Computed values

compound, symmetry, method, remark, result
LiCu3O4, "C2/m, No. 12", r²SCAN+U, -, net magnetic moment per formula unit 0.00 μB
huntite-type SmAl3(BO3)4, -, r²SCAN+rVV10, 4f moments left out, magnetic moment 0.00 μB per formula unit
Co4Ni3Pd, "P-6m2, No. 187", PBEsol+SOC, another spin order may be lower, magnetic moment per formula unit 8.98 μB
LaNi2Sn2, "P4/nmm, No. 129", r2SCAN, -, total spin moment per formula unit 0.00 μB
GdAl4C4, "P-3m1, No. 164", r2SCAN, -, total spin moment per formula unit 6.31 μB
Mg2Pd5Pb, P4/mmm, r2SCAN, -, total spin moment 0.00 μB/formula unit
Er2Rh2Th2HfO12, "C2/m, No. 12", r2SCAN, 4f moments left out, magnetic moment 0.00 μB per formula unit
LaMn6Ge6, "Cmmm, No. 65", r2SCAN, -, total spin moment 0.00 μB per formula unit
La2FeAlO6, "I4/m, No. 87", LAK, another spin order may be lower, net moment per formula unit 5.0 μB
Ti2P3NO13, "Cc, No. 9", r²SCAN+U, -, magnetic moment 0.00 μB/formula unit
awaruite (Ni3Fe), -, PBE, -, total spin moment 4.75 μB/formula unit
bixbyite Ce2O3, -, r²SCAN+U, -, magnetic moment 2.0 μB per formula unit